Calculated properties

Crystal	Symmetry	Method	Calculated band-gap energy [eV]
HSScSe	Cmc2$_{1}$	HSE06+D3	2.00
GaScTe$_{3}$	R3m	DFT-HSE06	0.67
AgPtSc	Cmcm	DFT-r2SCAN	0.00
As$_{2}$Cu$_{3}$La	P$\bar{3}$m1	DFT-HSE06	0.00